Calculated properties

- AgZn₃ [No. 194]: r²SCAN conventional cell volume (Z = 2) 118.2 Å³
- CsH₄LiN₂ [No. 180]: r²SCAN conventional cell volume (24 atoms) 287.0 Å³
- wolframite-type MgMoO4 [P2/c]: HSE conventional cell volume (12 atoms) 130.1 Å³, volume per atom 10.84 Å³
- As₃Cd₃Ga₃S₂Se [No. 8]: DFT-LDA conventional cell volume (Z = 2) 567.0 Å³